1. amorphous Al53Si39B8 oxynitride with 34% N: r²SCAN+rVV10 (remark: a learned potential made the glass) dielectric constant (electronic part) 3.07, static dielectric constant ε0 7.68
2. ordered Mg0.75Hg0.25S (Pmn21, #31), temperature: 300 K: r²SCAN 100 × F_cubic/F_harmonic at classical thermal displacements 24, four-phonon percentage of the total scattering rate of heat-carrying phonons 22, tunnelling contribution as a percentage of thermal conductivity 5
3. Pt6Zn8Al intermetallic (R-3, #148): r²SCAN ε2^inter(0.5 eV) 78, ε2^inter(0.75 eV) 54, ε2^inter(1 eV) 35, ε2^inter(1.25 eV) 24, ε2^inter(1.5 eV) 15, ε2^inter(2 eV) 8.9
4. TaNi2Te2S (P21/m): r²SCAN+rVV10 Drude plasma energy ħΩ_p 1.84 eV, r.m.s. Fermi speed 2.31 ×10⁵ m/s, ρ0 × λ 35.6 ×10⁻¹⁶ Ω m², ωp,min 1.25 eV, ħω_p (max) 2.35 eV, resistivity scaling figure of merit ρλ for the best axis 23.0 ×10⁻¹⁶ Ω m²
5. Sr3FeRhO7 (I4mm), (103) surface, ending in FeO over O: r²SCAN WF 4.75 eV
6. Bi3MnSe6 (bismuth manganese selenide) (R3, #146): r²SCAN+rVV10 C15 -3.6 GPa
7. 2H-CuAlO2 (P63/mmc, #194), -4.5% [1-100] uniaxial strain: HSE06 theoretical band gap 3.47 eV
8. ScTe (scandium telluride) (P4/nmm, #129), (110) surface, thickness t = 14.1 Å: HSE06 theoretical band gap 0.00 eV